DFT results

Compound; Symmetry; Case; Method; Result
Cs2H4AsPO8; Pm; -; MACE-MPA-0+D3(BJ) (machine-learned potential); ω_max(Γ) of the simulation cell 2849 1/cm
(110)-oriented B20 nickel monosilicide surface; P2_13, cubic; 9.6 Å film; DFT-LDA; N(E) within ~0.2 eV of EF 0.434 states/eV per atom